DFT results

Be in 10 nm of Ga18In18N36 by VASP (PBE+U) → energy level above the valence-band maximum (VBM) 0.6548 eV, common logarithm of the Shockley–Read–Hall recombination lifetime -9.18 s, IQE (1000 A/cm²) 1.71 %